Simulation summary

Pt₂GaBi (space group P2₁/m) by r²SCAN => cell volume V (8 atoms) 155.8 Å³, volume per atom 19.47 Å³
GePb₃C₃Sn (space group R3m) by LDA => unit cell volume (hexagonal axes) 490.0 Å³, number of formula units Z 3
Sr2Os4GeP3 (space group Amm2) by GGA-PBEsol => unit cell volume 356.3 Å³, number of atoms in the cell 20
PdCoSi₄ (space group R-3m) by GGA-PBEsol => unit cell volume (hexagonal axes) 251.9 Å³, number of formula units Z 3
Ga2SiS (space group I-42d) by r²SCAN+D4 => conventional cell volume 340.0 Å³, number of atoms in the cell 16
YSnON (space group R3m) by r²SCAN+rVV10 => unit cell volume (hexagonal axes) 210.4 Å³, number of formula units Z 3, volume per atom 17.53 Å³
CsBi(SO4)2 (space group P-3) by r²SCAN => conventional cell volume 209.3 Å³, number of atoms in the cell 12
Mg₂BiSbN₄ (space group Pmn2₁) by GGA-PBEsol => conventional cell volume (16 atoms) 241.0 Å³
Cd3Zn2S3Se2 (space group P1) by Stillinger-Weber (force field) => unit cell volume 238.4 Å³, number of formula units Z 1
LiBS₂ (space group R3m) by PET-OMat-S (machine-learned potential) => volume of the conventional unit cell (hexagonal axes, Z = 3) 183.4 Å³, volume per atom 15.28 Å³
SrMn₇O₁₂ (space group Im-3) by r²SCAN => volume of the conventional unit cell 404.4 Å³, number of atoms in the cell 40
SrYAgSe3 (space group C2/m) by r²SCAN => unit-cell volume (Z = 4) 629.6 Å³